Calculated properties

Formula  Space group  Theory  Result
PbAl2S4  I422  r²SCAN  unit cell volume (Z = 2) 326.5 Å³; volume per atom 23.32 Å³
MgAu2In  Fm-3m  TM  cell volume 291.9 Å³; number of atoms in the cell 16
Mg4PdIn  I422  rMS-RPBEl  volume of the unit cell (Z = 2) 257.1 Å³
Cr3Ir3SiP2  Amm2  PBE  unit cell volume (18 atoms) 247.7 Å³; volume per atom 13.76 Å³